DFT results

Formula & Symmetry & Method & Result \\
\hline
Ag5Sn & No. 12 & DFT-r2SCAN & elastic constant (C46) -14.3 GPa \\
Tm2CuB4O10 & P21/c & DFT-r2SCAN & elastic constant (C11) 360 GPa; elastic constant (C12) 118 GPa; elastic constant (C13) 120 GPa; elastic constant (C22) 353 GPa; elastic constant (C23) 132 GPa; elastic constant (C33) 448 GPa \\
half-Heusler LiCdAs & F-43m & DFT-r2SCAN & elastic constant (C11) 91.9 GPa; elastic constant (C12) 32.8 GPa; elastic constant (C44) 37.1 GPa \\
Sc4Sb2AsP & P2/m & DFT-r2SCAN & elastic constant (C11) 141 GPa; elastic constant (C12) 45.0 GPa; elastic constant (C13) 59.1 GPa; elastic constant (C22) 141 GPa; elastic constant (C23) 59.6 GPa; elastic constant (C33) 135 GPa \\
Ba2HfAs3 & No. 63 & r2SCAN+rVV10 & elastic constant (C11) 77.7 GPa; elastic constant (C12) 31.7 GPa; elastic constant (C13) 28.3 GPa; elastic constant (C22) 100 GPa; elastic constant (C23) 32.0 GPa; elastic constant (C33) 64.9 GPa \\
BiIn3Te4 & No. 71 & r2SCAN+rVV10 & elastic constant (C44) 10.3 GPa; elastic constant (C55) 10.5 GPa; elastic constant (C66) 11.1 GPa \\
La2Ir4AsP3 & No. 115 & DFT-r2SCAN & elastic constant (C11) 256 GPa; elastic constant (C12) 144 GPa; elastic constant (C13) 137 GPa; elastic constant (C33) 289 GPa; elastic constant (C44) 95.5 GPa; elastic constant (C66) 91.5 GPa \\
Ba2FeScO5 & No. 36 & r2SCAN+U & elastic constant (C11) 193 GPa; elastic constant (C12) 58.1 GPa; elastic constant (C13) 49.2 GPa; elastic constant (C22) 110 GPa; elastic constant (C23) 80.9 GPa; elastic constant (C33) 107 GPa \\
InNb2O6 & C2/m & DFT-r2SCAN & elastic constant (C46) 8.8 GPa \\
In2SiS3 & No. 2 & r2SCAN+rVV10 & elastic constant (C11) 37.8 GPa; elastic constant (C12) 6.6 GPa; elastic constant (C13) 10.1 GPa; elastic constant (C22) 39.1 GPa; elastic constant (C23) 8.8 GPa; elastic constant (C33) 43.2 GPa \\
Sr2NbO4 & No. 139 & DFT-r2SCAN & elastic constant (C11) 283 GPa; elastic constant (C12) 59.0 GPa; elastic constant (C13) 88.8 GPa; elastic constant (C33) 233 GPa; elastic constant (C44) 60.0 GPa; elastic constant (C66) 47.7 GPa \\
Pd5CuAu4 & No. 123 & DFT-r2SCAN & elastic constant (C11) 224 GPa; elastic constant (C12) 127 GPa; elastic constant (C13) 161 GPa; elastic constant (C33) 195 GPa; elastic constant (C44) 71.0 GPa; elastic constant (C66) 36.7 GPa \\
C2H6NaO3PSe & No. 14 & r2SCAN+rVV10 & elastic constant (C46) -0.7 GPa \\
LiHSeO3 & No. 19 & DFT-r2SCAN & elastic constant (C11) 28.7 GPa; elastic constant (C12) 18.4 GPa; elastic constant (C13) 11.1 GPa; elastic constant (C22) 45.3 GPa; elastic constant (C23) 12.8 GPa; elastic constant (C33) 64.0 GPa \\
Y3ZnC & No. 62 & DFT-r2SCAN & elastic constant (C44) 36.3 GPa; elastic constant (C55) 48.7 GPa; elastic constant (C66) 54.6 GPa \\
Ag2SiTe3 & No. 14 & r2SCAN+rVV10 & elastic constant (C44) 14.2 GPa; elastic constant (C55) 15.5 GPa; elastic constant (C66) 8.3 GPa; elastic constant (C15) -3.1 GPa; elastic constant (C25) 3.7 GPa; elastic constant (C35) 2.3 GPa \\
ThTe3 & No. 11 & r2SCAN+rVV10 & elastic constant (C46) -0.1 GPa \\
Ca10(PO4)6Se & No. 147 & DFT-r2SCAN & elastic constant (C15) -1.7 GPa \\
Ca3In2Ge4 & No. 12 & DFT-r2SCAN & elastic constant (C46) 9.6 GPa \\
TiCuAl & No. 74 & DFT-r2SCAN & elastic constant (C44) 94.7 GPa; elastic constant (C55) 89.6 GPa; elastic constant (C66) 86.6 GPa \\
C2H8I2N4S2 & C2/c & r2SCAN+rVV10 & elastic constant (C44) 11.8 GPa; elastic constant (C55) 8.5 GPa; elastic constant (C66) 6.3 GPa; elastic constant (C15) -0.2 GPa; elastic constant (C25) 3.5 GPa; elastic constant (C35) 6.2 GPa \\
Sc2RuAl3 & No. 194 & DFT-r2SCAN & elastic constant (C11) 199 GPa; elastic constant (C12) 76.5 GPa; elastic constant (C13) 74.7 GPa; elastic constant (C33) 243 GPa; elastic constant (C44) 89.3 GPa \\
ZnO & No. 156 & DFT-r2SCAN & elastic constant (C11) 215 GPa; elastic constant (C12) 128 GPa; elastic constant (C13) 108 GPa; elastic constant (C33) 233 GPa; elastic constant (C44) 36.3 GPa; elastic constant (C14) -13.7 GPa \\
Nb2VRu5 & No. 55 & DFT-r2SCAN & elastic constant (C11) 447 GPa; elastic constant (C12) 176 GPa; elastic constant (C13) 203 GPa; elastic constant (C22) 445 GPa; elastic constant (C23) 189 GPa; elastic constant (C33) 397 GPa \\
CaMg6NiO8 & No. 123 & r2SCAN+U & elastic constant (C11) 298 GPa; elastic constant (C12) 84.7 GPa; elastic constant (C13) 91.0 GPa; elastic constant (C33) 312 GPa; elastic constant (C44) 127 GPa; elastic constant (C66) 125 GPa \\
Pd5AgSi & No. 123 & DFT-r2SCAN & elastic constant (C11) 216 GPa; elastic constant (C12) 151 GPa; elastic constant (C13) 129 GPa; elastic constant (C33) 220 GPa; elastic constant (C44) 50.0 GPa; elastic constant (C66) 87.8 GPa \\
Ag6ZnSn & No. 38 & DFT-r2SCAN & elastic constant (C11) 112 GPa; elastic constant (C12) 83.2 GPa; elastic constant (C13) 85.2 GPa; elastic constant (C22) 104 GPa; elastic constant (C23) 94.2 GPa; elastic constant (C33) 106 GPa \\
Pt2InSe3 & P-3m1 & DFT-r2SCAN & elastic constant (C11) 125 GPa; elastic constant (C12) 46.0 GPa; elastic constant (C13) 32.0 GPa; elastic constant (C33) 49.7 GPa; elastic constant (C44) 26.7 GPa; elastic constant (C14) 14.9 GPa \\
Sc2Ru4GaAl & No. 123 & DFT-r2SCAN & elastic constant (C11) 281 GPa; elastic constant (C12) 128 GPa; elastic constant (C13) 134 GPa; elastic constant (C33) 275 GPa; elastic constant (C44) 76.4 GPa; elastic constant (C66) 69.9 GPa \\
Ag3Zn2Ga2 & C2/m & DFT-r2SCAN & elastic constant (C44) 25.9 GPa; elastic constant (C55) 36.3 GPa; elastic constant (C66) 18.0 GPa; elastic constant (C15) 12.3 GPa; elastic constant (C25) 1.8 GPa; elastic constant (C35) -2.4 GPa \\
CaLaFeMoO6 & No. 7 & r2SCAN+U & elastic constant (C44) 90.2 GPa; elastic constant (C55) 74.4 GPa; elastic constant (C66) 76.7 GPa; elastic constant (C15) 2.7 GPa; elastic constant (C25) 3.1 GPa; elastic constant (C35) -7.4 GPa \\
ZnMnSi2O6 & No. 15 & r2SCAN+U & elastic constant (C11) 133 GPa; elastic constant (C12) 62.9 GPa; elastic constant (C13) 60.5 GPa; elastic constant (C22) 134 GPa; elastic constant (C23) 87.7 GPa; elastic constant (C33) 289 GPa \\